crystal & space group & theory & result \\
\hline
Ti4Pt3NiGe4 & #160 & GGA-PBEsol & unit cell volume (hexagonal axes) 598.0 Å³; number of formula units Z 3; volume per atom 16.61 Å³ \\
Co3PdSi4 & #146 & r²SCAN & volume of the conventional unit cell (hexagonal axes, 24 atoms) 273.3 Å³; volume per atom 11.39 Å³ \\
KIn2ClBr2 & #139 & PET-MAD-S 1.6 (machine-learned potential) & cell volume V 417.9 Å³; number of atoms in the cell 12; volume per atom 34.83 Å³ \\
MgCd4HgS6 & #8 & AM05 & volume of the conventional unit cell (Z = 2) 599.1 Å³ \\
W7Ni & #139 & GGA-PBEsol & unit cell volume 243.3 Å³; number of atoms in the cell 16; volume per atom 15.21 Å³ \\
PtRuNi2Si4 & Pm & SevenNet-l3i5 (machine-learned potential) & volume of the conventional unit cell 108.0 Å³; number of atoms in the cell 8 \\
NaAlTe2 & P-3m1 & PET-OMat-S (machine-learned potential) & volume of the conventional unit cell 110.5 Å³; number of formula units Z 1 \\
GeSi13 & R3 & GFN1-xTB (tight binding) & unit-cell volume (hexagonal axes) 930.5 Å³; number of atoms in the cell 42 \\
CuAl2SbO6 & P-1 & r²SCAN+rVV10 & unit cell volume (80 atoms) 798.4 Å³ \\
cadmium germanium phosphide chalcopyrite & - & GGA-PBEsol & volume of the unit cell (Z = 4) 354.7 Å³ \\
Mn5Sn3 & #193 & GGA-PBE & conventional cell volume 270.4 Å³; number of formula units Z 2 \\
PdAu2Zn & #119 & r²SCAN+rVV10 & cell volume (8 atoms) 125.9 Å³; volume per atom 15.74 Å³ \\
MnSnNi6 & P4/mmm & MACE-MPA-0 (machine-learned potential) & volume of the unit cell 194.2 Å³; number of formula units Z 2 \\
Ga2Al2TeS3Se2 & #1 & r²SCAN & cell volume V 250.8 Å³; number of formula units Z 1 \\
Mn2Au2OS3 & P3m1 & r²SCAN & unit cell volume (Z = 1) 141.4 Å³ \\
WNb2S2Se4 & #156 & rVV10 & unit cell volume (Z = 1) 191.3 Å³ \\